DFT results

Mg5ZrZn6 (Cmmm)
functional: DFT (r2SCAN)
reflectance at 450 nm: 65 %
reflectance at 550 nm: 66 %
reflectance at 633 nm: 68 %
reflectance at 650 nm: 68 %

KCuTeSe3 (P21/m)
functional: r²SCAN+rVV10
reflectance at 450 nm: 43 %
reflectance at 550 nm: 45 %
reflectance at 633 nm: 40 %
reflectance at 650 nm: 39 %